r2SCAN+SOC gives electrons in the conduction band of MoCdTeO6 (space group P-42_1m) a 300 K Seebeck coefficient when doped to 1e+18 carriers per cubic centimeter of -700 μV/K, a 300 K Seebeck coefficient when doped to 1e+19 carriers per cubic centimeter of -502 μV/K, a 300 K Seebeck coefficient when doped to 1e+20 carriers per cubic centimeter of -307 μV/K and a 300 K Seebeck coefficient when doped to 1e+21 carriers per cubic centimeter of -122 μV/K.
r2SCAN+SOC predicts that electrons in Zn2GaO2N (space group Cmc21) has a 300 K Seebeck coefficient when doped to 1e+18 carriers per cubic centimeter of -281 μV/K, a 300 K Seebeck coefficient when doped to 1e+19 carriers per cubic centimeter of -112 μV/K and a 300 K Seebeck coefficient when doped to 1e+20 carriers per cubic centimeter of -30 μV/K.
r2SCAN+SOC predicts that positive charge carriers (holes) in SnCuSm (space group P6_3mc) (remark: The undoped crystal's own electrons and holes change the coefficient by 10 μV/K or more up to 10²⁰ per cm³ at 300 K, up to 10²⁰ at 600 K and up to 10²¹ at 900 K, and the second set's often at heavier doping and lower temperature too. Those values, of which some even have their sign reversed, hang on the overlap, and on giving electrons and holes the same relaxation time. r2SCAN can close a real gap. In the DFT code and without spin-orbit coupling, HSE06 gives these bands no gap) has a 300 K Seebeck coefficient when doped to 1e+18 carriers per cubic centimeter of -18 μV/K, a 300 K Seebeck coefficient when doped to 1e+19 carriers per cubic centimeter of -18 μV/K, a 300 K Seebeck coefficient when doped to 1e+20 carriers per cubic centimeter of -17 μV/K and a 300 K Seebeck coefficient when doped to 1e+21 carriers per cubic centimeter of 3 μV/K.
r2SCAN+SOC gives holes in wolframite-type MgWO4 (space group P2/c) a 300 K Seebeck coefficient when doped to 1e+18 carriers per cubic centimeter of 754 μV/K, a 300 K Seebeck coefficient when doped to 1e+19 carriers per cubic centimeter of 556 μV/K, a 300 K Seebeck coefficient when doped to 1e+20 carriers per cubic centimeter of 359 μV/K and a 300 K Seebeck coefficient when doped to 1e+21 carriers per cubic centimeter of 178 μV/K.
HSE06+SOC gives positive charge carriers (holes) in Ga4BaO7 (space group Pmn2_1) a 300 K Seebeck coefficient when doped to 1e+18 carriers per cubic centimeter of 678 μV/K, a 300 K Seebeck coefficient when doped to 1e+19 carriers per cubic centimeter of 480 μV/K, a 300 K Seebeck coefficient when doped to 1e+20 carriers per cubic centimeter of 286 μV/K and a 300 K Seebeck coefficient when doped to 1e+21 carriers per cubic centimeter of 111 μV/K.
r2SCAN+SOC predicts that electrons in HgZnTe2 (space group P-4m2) (remark: The undoped crystal's own electrons and holes change the coefficient by 10 μV/K or more up to 10¹⁸ per cm³ at 900 K, and the second set's often at heavier doping and lower temperature too. Those values hang on the gap, and on giving electrons and holes the same relaxation time. r2SCAN usually makes a gap too narrow. HSE06 gives these bands a gap of 0.67 eV) has a 300 K Seebeck coefficient when doped to 1e+18 carriers per cubic centimeter of -120 μV/K and a 300 K Seebeck coefficient when doped to 1e+19 carriers per cubic centimeter of -41 μV/K.
r2SCAN+SOC predicts that holes in BaTe2O6 (space group Cmcm) has a 300 K Seebeck coefficient when doped to 1e+18 carriers per cubic centimeter of 680 μV/K, a 300 K Seebeck coefficient when doped to 1e+19 carriers per cubic centimeter of 482 μV/K, a 300 K Seebeck coefficient when doped to 1e+20 carriers per cubic centimeter of 285 μV/K and a 300 K Seebeck coefficient when doped to 1e+21 carriers per cubic centimeter of 114 μV/K.
r2SCAN+SOC predicts that positive charge carriers (holes) in ZnCdS2 (space group Pna2_1) has a 300 K Seebeck coefficient when doped to 1e+18 carriers per cubic centimeter of 568 μV/K, a 300 K Seebeck coefficient when doped to 1e+19 carriers per cubic centimeter of 372 μV/K, a 300 K Seebeck coefficient when doped to 1e+20 carriers per cubic centimeter of 192 μV/K and a 300 K Seebeck coefficient when doped to 1e+21 carriers per cubic centimeter of 69 μV/K.
HSE06+SOC predicts that electrons in the conduction band of ScBaS2F (space group P4/mmm) has a 300 K Seebeck coefficient when doped to 1e+18 carriers per cubic centimeter of -420 μV/K, a 300 K Seebeck coefficient when doped to 1e+19 carriers per cubic centimeter of -228 μV/K, a 300 K Seebeck coefficient when doped to 1e+20 carriers per cubic centimeter of -78 μV/K and a 300 K Seebeck coefficient when doped to 1e+21 carriers per cubic centimeter of -23 μV/K.
r2SCAN+SOC gives electrons in Sn4GeTe4Se (space group R3m) (remark: The undoped crystal's own electrons and holes change the coefficient by 10 μV/K or more up to 10¹⁸ per cm³ at 300 K, up to 10¹⁹ at 600 K and up to 10²⁰ at 900 K, and the second set's often at heavier doping and lower temperature too. Those values hang on the gap, and on giving electrons and holes the same relaxation time. r2SCAN usually makes a gap too narrow. HSE06 gives these bands a gap of 0.17 eV) a 300 K Seebeck coefficient when doped to 1e+18 carriers per cubic centimeter of -179 μV/K, a 300 K Seebeck coefficient when doped to 1e+19 carriers per cubic centimeter of -204 μV/K and a 300 K Seebeck coefficient when doped to 1e+20 carriers per cubic centimeter of -102 μV/K.
HSE06+SOC predicts that electrons in Bi6GeTe10 (space group R-3m) has a 300 K Seebeck coefficient when doped to 1e+18 carriers per cubic centimeter of -94 μV/K, a 300 K Seebeck coefficient when doped to 1e+19 carriers per cubic centimeter of -130 μV/K and a 300 K Seebeck coefficient when doped to 1e+20 carriers per cubic centimeter of -55 μV/K.
HSE06+SOC gives positive charge carriers (holes) in ReCs3O5 (space group Cmcm) (remark: The holes are so heavy that they may hop rather than move in bands, which the calculation assumes) a 300 K Seebeck coefficient when doped to 1e+18 carriers per cubic centimeter of 806 μV/K, a 300 K Seebeck coefficient when doped to 1e+19 carriers per cubic centimeter of 608 μV/K, a 300 K Seebeck coefficient when doped to 1e+20 carriers per cubic centimeter of 409 μV/K and a 300 K Seebeck coefficient when doped to 1e+21 carriers per cubic centimeter of 207 μV/K.